Simulation summary

Compound, Space group, Method, Remark, Result
cubic Cs2F6MoTl, "Fm-3m, #225", r2SCAN+U, -, unit cell volume (40 atoms) 836.0 Å³
rhombohedral As2CuK5, "R-3m, #166", MACE-MPA-0 (machine-learned potential), -, unit cell volume (hexagonal axes) 755.5 Å³; number of formula units Z 3
TiSi2O6, C2, rigid-ion Morse (force field), -, unit cell volume 258.4 Å³; number of formula units Z 2; volume per atom 14.36 Å³
hexagonal yttria, "P6_3/mmc, #194", r2SCAN+D3(BJ), -, unit cell volume 151.1 Å³; number of formula units Z 2
tetragonal Nb3Si, "I-4, #82", DFT (PBEsol), -, unit cell volume (Z = 8) 532.6 Å³; volume per atom 16.64 Å³
cubic AlAu2, "Fm-3m, #225", PET-OMAD-S (machine-learned potential), -, unit cell volume (Z = 4) 216.3 Å³; volume per atom 18.03 Å³
hexagonal calcium magnesium silicide, "P-6m2, #187", PET-MAD-S 1.6 (machine-learned potential), doubtful: it relaxed to a cell whose proportions differ from the given one's by over 8%, unit cell volume 73.62 Å³; number of atoms in the cell 3
tetragonal MgSc5Zn4, "P4/mmm, #123", PET-OMat-S (machine-learned potential), -, unit cell volume 197.7 Å³; number of atoms in the cell 10; volume per atom 19.77 Å³
rhombohedral LiScTe2, "R3m, #160", PET-OMAD-S+D3(BJ) (machine-learned potential), -, "unit cell volume (hexagonal axes, Z = 3) 312.7 Å³; volume per atom 26.06 Å³"
tetragonal BIn2LaNi2, "P4/mmm, #123", SOGGA, -, unit cell volume 101.4 Å³; number of atoms in the cell 6; volume per atom 16.90 Å³
rhombohedral N3TaWZn, "R3m, #160", r2SCAN+rVV10, -, "unit cell volume (hexagonal axes, 18 atoms) 189.9 Å³"
monoclinic Mg3Se4Zn, "Cm, #8", r2SCAN+D3(BJ), -, unit cell volume 399.7 Å³; number of formula units Z 2
monoclinic Al8CuH48Li7Rb16, "C2/m, #12", r2SCANh, -, unit cell volume 2314 Å³; number of atoms in the cell 160
tetragonal iron disilicide, "P4_2/mnm, #136", HSE06 hybrid DFT, -, unit cell volume (6 atoms) 85.11 Å³; volume per atom 14.18 Å³
quadruple perovskite Cu3Fe4LaO12, -, DFT (PBE), -, unit cell volume 394.4 Å³; number of atoms in the cell 40
monoclinic Cu3Ni2, "C2/m, #12", DFT (PBE), -, unit cell volume (Z = 2) 114.1 Å³
tetragonal InPdSb, "P4/nmm, #129", rSCAN, -, unit cell volume (Z = 2) 136.8 Å³
InSb, R-3m, PET-MAD-S 1.6 (machine-learned potential), -, unit cell volume (hexagonal axes) 168.5 Å³; number of formula units Z 3
tetragonal AsHMgSr, "P4/nmm, #129", r2SCAN meta-GGA, -, unit cell volume 164.9 Å³; number of formula units Z 2; volume per atom 20.61 Å³
monoclinic Hf3In10Ta9, "C2/m, #12", SevenNet-0 (machine-learned potential), -, unit cell volume (Z = 2) 926.3 Å³; volume per atom 21.05 Å³
monoclinic Na2PbPuTe4, "P2/m, #10", r2SCAN+rVV10, -, unit cell volume 260.4 Å³; number of formula units Z 1
trigonal Mo2Nb, "P-3m1, #164", AM05, -, unit cell volume 49.35 Å³; number of atoms in the cell 3; volume per atom 16.45 Å³
tetragonal Bi2Cl5F, "I4/mmm, #139", r2SCAN meta-GGA, -, unit cell volume 575.4 Å³; number of formula units Z 2
hexagonal B2Hf2N, "P-6m2, #187", r2SCAN meta-GGA, -, unit cell volume 211.6 Å³; number of atoms in the cell 20